Calculations on ZrTaV10 in C2/m with r2SCAN+SOC yield a unit-cell volume of 346.9 Å³ and a number of atoms in the cell of 24.